DFT results

When BaGe₄O₉ [P321] (at 600 K) is calculated with r2SCAN meta-GGA, the lattice thermal conductivity is 2.1 W/(m K), the isotopically pure lattice thermal conductivity is 2.1 W/(m K), the lattice thermal conductivity in 100 nm grains is 1.9 W/(m K), the lattice thermal diffusivity is 0.74 mm²/s, the isochoric heat capacity is 2.81 MJ/(m³ K) and the heat capacity weighted anharmonic linewidth percent of frequency is 3.0.
We ran r2SCAN, against HSE06's band edges on a Mgᵢ center in Ag₂ClO₄SCN [C2/c] and found that its defect's donor level, below the conduction-band bottom is 2.33 eV and its defect's deepest level, from the nearer band edge is 1.72 eV.